1. YRhSe (F-43m): r2SCAN cell volume (Z = 4) 248.9 Å³, volume per atom 20.74 Å³